r²SCAN+rVV10 gives rhombohedral BaHfCl6 [R-3, no. 148] a volume of the unit cell (hexagonal axes) of 704.9 Å³, a number of formula units Z of 3 and a volume per atom of 29.37 Å³.
r2SCAN predicts that tetragonal LaCo2GeSi [I4mm, no. 107] has a volume of the unit cell (10 atoms) of 167.6 Å³.
r2SCAN predicts that tetragonal Ni12P5 has a volume of the unit cell of 366.2 Å³ and a number of atoms in the cell of 34.
r2SCAN gives orthorhombic Sc4Zn3CuSn4 [Imm2, no. 44] a volume of the unit cell (Z = 2) of 469.0 Å³.
r2SCAN gives InAl3BN5 [Cm] a volume of the unit cell (20 atoms) of 205.4 Å³ and a volume per atom of 10.27 Å³.
r2SCAN gives BaAl4Ge2Si [P4/mmm] a volume of the unit cell of 175.6 Å³, a number of atoms in the cell of 8 and a volume per atom of 21.95 Å³.
r2SCAN predicts that orthorhombic ZrIr2Si [Cmcm, no. 63] has a volume of the unit cell (Z = 4) of 248.9 Å³ and a volume per atom of 15.55 Å³.
HSE06 gives Co2NiGe2 [R3m] a volume of the unit cell (hexagonal axes) of 174.9 Å³, a number of formula units Z of 3 and a volume per atom of 11.66 Å³.